First-principles data

* GeSe2Ta [P63/mmc, no. 194]: r2SCAN+SOC unit cell volume 177.0 Å³, number of atoms in the cell 8
* Hf4SSe7 [P3m1]: rev-vdW-DF2 cell volume 297.2 Å³, number of formula units Z 1
* CFLaN2 [Cmcm, no. 63]: PET-OMAD-S (machine-learned potential) conventional cell volume (20 atoms) 265.3 Å³, volume per atom 13.27 Å³
* Nb2P3Ta [C2/m, no. 12]: r²SCAN conventional cell volume (Z = 4) 386.7 Å³
* C14H14IN3 [P-1, no. 2]: r2SCAN+rVV10 cell volume 638.1 Å³, number of atoms in the cell 64
* PbMn4O7(SeO3) [P1]: r2SCAN+U+rVV10 cell volume 208.2 Å³, number of atoms in the cell 16
* AgCl6InRb [C2, no. 5]: PET-OMat-S (machine-learned potential) cell volume V 586.9 Å³, number of formula units Z 2
* CuAu-ordered InGaSb2 [P-4m2]: GGA-PBEsol cell volume 126.2 Å³, number of formula units Z 1, volume per atom 31.55 Å³
* xenotime O4PTb: optB86b-vdW unit cell volume 291.4 Å³, number of atoms in the cell 24
* ordered Sr0.5Ca0.5RuO3 [I-42m, no. 121]: SevenNet-l3i5 (machine-learned potential) volume of the unit cell (20 atoms) 243.6 Å³, volume per atom 12.18 Å³
* AgCdGaTe3 [Cm, no. 8]: HSE06+D3 conventional cell volume (Z = 2) 368.0 Å³, volume per atom 30.67 Å³
* Co5Fe2Ni [I4/mmm, no. 139]: r²SCAN conventional cell volume (16 atoms) 176.2 Å³
* Fe4AsP [Imma]: SevenNet-l3i5 (machine-learned potential) (remark: not the ground state) volume of the conventional unit cell (24 atoms) 289.3 Å³
* CoNiPtSi6 [Imm2, no. 44]: PW91 volume of the unit cell (18 atoms) 255.2 Å³
* RbLi2As [Fm-3m]: GGA-PBEsol unit cell volume (Z = 4) 338.1 Å³
* Ba2O18Sr4V3W3 [R-3, no. 148]: r2SCANh unit cell volume (hexagonal axes) 1162 Å³, number of atoms in the cell 90
* FeLi2O3Rb [Cmcm, no. 63]: r2SCAN+U unit-cell volume 354.2 Å³, number of atoms in the cell 28
* B7Mn12Tb2 [Pm, no. 6]: GGA-PBE conventional cell volume 223.4 Å³, number of atoms in the cell 21
* Cu4P3S4 [P-1, no. 2]: GGA-PBEsol cell volume (22 atoms) 388.9 Å³
* CsSrBr3 [Pnma]: SevenNet-0 (machine-learned potential) unit-cell volume (20 atoms) 846.9 Å³
* As2Eu4O [I4/mmm, no. 139]: r²SCAN conventional cell volume (14 atoms) 357.6 Å³
* CuLuNiZn [R3m, no. 160]: GGA-PBEsol cell volume (hexagonal axes) 187.7 Å³, number of atoms in the cell 12
* Co3NbV2 [R3m, no. 160]: LDA cell volume V (hexagonal axes, 18 atoms) 213.1 Å³
* Hg4ZnS4Te [Imm2]: GAM conventional cell volume 570.1 Å³, number of atoms in the cell 20
* Bi2BrInO4 [P4/mmm, no. 123]: LDA cell volume 131.0 Å³, number of formula units Z 1, volume per atom 16.38 Å³
* Ag2Cl6LiP [R3, no. 146]: GGA-PBEsol cell volume V (hexagonal axes) 965.9 Å³, number of atoms in the cell 30
* NaCl-type HgPo: r2SCAN+rVV10 unit cell volume 238.5 Å³, number of atoms in the cell 8
* CsKLiInCl6 [P3m1]: PET-OMat-S (machine-learned potential) unit cell volume 299.4 Å³, number of formula units Z 1
* CaGd3LuO13Si3 [P63, no. 173]: r²SCAN conventional cell volume (Z = 2) 522.5 Å³
* Nb2Ir2SnGe [Pm]: r²SCAN cell volume 453.4 Å³, number of atoms in the cell 24, volume per atom 18.89 Å³
* ErI6K3 [Fm-3m, no. 225]: GGA-PBE unit-cell volume 2059 Å³, number of atoms in the cell 40
* CsGeH [P21/m]: GGA-PBEsol unit cell volume 160.9 Å³, number of formula units Z 2